Simulation summary

crystal  space group  functional  remark  result
MgZnF4  Cmmm  r2SCAN  -  magnetic moment 0.00 μB per formula unit
tantalum ruthenium oxide (TaRuO4)  Cmmm, No. 65  PBE  -  total spin moment 0.95 μB per formula unit
Na6LiSc14As7S14  R3  r2SCAN+rVV10  -  total magnetic moment per formula unit 0.00 μB
MnC2O6  R-3, No. 148  rVV10  -  total magnetic moment per formula unit 3.00 μB
NaRuO2F2  P2_1/c, No. 14  r2SCAN  -  net magnetic moment 0.00 μB per formula unit
yttrium copper arsenide (YCuAs2)  P4/nmm, No. 129  r2SCAN  -  magnetic moment per formula unit 0.00 μB
AuCrTiMoO6  Pmmm, No. 47  r2SCAN+U  -  magnetic moment 0.00 μB/formula unit
barium chloroiodide  Pnma, No. 62  r2SCAN+D3  -  magnetic moment 0.00 μB/formula unit
V-Fe compound VFe4  I4/mmm, No. 139  TM  doubtful; another spin order may be lower  net magnetic moment 7.72 μB per formula unit
aluminium phosphate  I4/m, No. 87  r2SCAN  -  total moment μ_tot 0.00 μB per formula unit
magnesium cobalt sulfide (Mg5CoS6)  C2/m, No. 12  r2SCAN  another spin order may be lower  net magnetic moment 3.0 μB/formula unit
HoScB4  Pmmm  r2SCAN  4f moments left out  net moment per formula unit 0.00 μB
orthorhombic magnesium germanium nitride  Pna2_1, No. 33  PBE  -  magnetic moment 0.00 μB/formula unit
CaCuN  I4/mmm  r2SCAN  -  magnetic moment 0.00 μB/formula unit
ScCrRu2C  P4/mmm  r2SCAN  -  total spin moment 0.00 μB per formula unit
barium manganese oxide (BaMn6O12)  C2/m, No. 12  r2SCAN  -  total magnetic moment 0.00 μB per formula unit